Computed values

(20-1) alpha-Ga4GeO8 surface in C2/m, #12
functional: band alignment in G0W0 (on r2SCAN's bands)
surface quasiparticle ionisation energy (IE) from G_0W_0: 10.73 eV
G0W0 electron affinity of the most stable surface: 5.65 eV